First-principles data

Task: estimate the HSE06 result for Cs2Zn3SnP4 (Cm, No. 8) (temperature: 300).
Answer: highest principal lattice thermal conductivity at 300 K from the Peierls–Boltzmann equation with the HSE06 hybrid functional 2.43 W/(m K), directionally averaged lattice thermal conductivity κL of the isotopically pure crystal at 300 K from the HSE06 phonon BTE 1.67 W/(m K), HSE06-BTE ratio of four-phonon to total scattering for heat-conducting modes at T = 300 K 16.0 %, Λ at κ_cum/κL = 0.5 (HSE06 phonon BTE, 300 K) 19.3 nm, aa component of the lattice thermal conductivity tensor at 300 K (phonon Boltzmann equation, DFT-HSE06) 1.00 W/(m K) and HSE06-BTE κl ∥ b at 300 K 2.43 W/(m K)

Q: What does HSE06 give for sulvanite-type Cu3VTe4?
A: The highest principal lattice thermal conductivity at 300 K from the Peierls–Boltzmann equation with the HSE06 hybrid functional is 5.28 W/(m K).

Q: What does HSE06 give for chalcopyrite BeSnAs2?
A: The highest principal lattice thermal conductivity at 300 K from the Peierls–Boltzmann equation with the HSE06 hybrid functional is 28.20 W/(m K) and the relative increase in HSE06 κph at T = 300 K with all elements monoisotopic is 7.2 %.

Q: What does HSE06 give for wurtzite SiC (temperature: 300)?
A: The highest principal lattice thermal conductivity at 300 K from the Peierls–Boltzmann equation with the HSE06 hybrid functional is 554.06 W/(m K), the directionally averaged lattice thermal conductivity κL of the isotopically pure crystal at 300 K from the HSE06 phonon BTE is 602.13 W/(m K), the HSE06-BTE ratio of four-phonon to total scattering for heat-conducting modes at T = 300 K is 1.3 %, the Λ at κ_cum/κL = 0.5 (HSE06 phonon BTE, 300 K) is 1119.5 nm, the aa component of the lattice thermal conductivity tensor at 300 K (phonon Boltzmann equation, DFT-HSE06) is 554.06 W/(m K) and the HSE06-BTE κl ∥ b at 300 K is 554.06 W/(m K).
In the lab, SiC (α, P63mc) shows a thermal conductivity of 490 W/(m K) (in the basal plane).

Q: What does HSE06 give for MgNiO2 (R-3m, No. 166) (temperature: 300, grain: 20) (remark: without scattering by spins)?
A: The highest principal lattice thermal conductivity at 300 K from the Peierls–Boltzmann equation with the HSE06 hybrid functional is 25.55 W/(m K), the directionally averaged lattice thermal conductivity κL of the isotopically pure crystal at 300 K from the HSE06 phonon BTE is 25.29 W/(m K), the aa component of the lattice thermal conductivity tensor at 300 K (phonon Boltzmann equation, DFT-HSE06) is 25.55 W/(m K), the HSE06-BTE κl ∥ b at 300 K is 25.55 W/(m K) and the HSE06 κph(300 K) along the crystallographic c axis from the Peierls–Boltzmann equation is 20.83 W/(m K).